We ran r²SCAN+U on YZn₃Mn₄O₁₂ [Im-3, No. 204] and found that its absorption of a small sphere in water (400 to 700 nm) is 11 μm²/μm³ and its absorption of a small sphere in water (700 to 1350 nm) is 4.6 μm²/μm³. When Sr₃Rh₂Ga₉ [Immm, No. 71] is calculated with r2SCAN, the absorption of a small sphere in water (400 to 700 nm) is 17 μm²/μm³ and the absorption of a small sphere in water (700 to 1350 nm) is 5.2 μm²/μm³.